r²SCAN with HSE06 band edges predicts that the point defect O_i in orthorhombic LiZn(CO3)(OH) (#31) has a trap level E_t − E_v (+/0) of 1.24 eV, a trap depth E_c − E_t (+/0) of 4.68 eV, a trap level E_t − E_v (0/−) of 2.72 eV, a trap depth E_c − E_t (0/−) of 3.20 eV, a trap level E_t − E_v (−/2−) of 3.25 eV and a trap depth E_c − E_t (−/2−) of 2.68 eV.
hybrid DFT (HSE06) predicts that orthorhombic Ag3BaIn3Sr2Y3 (#44) has a theoretical E_g of 0.00 eV.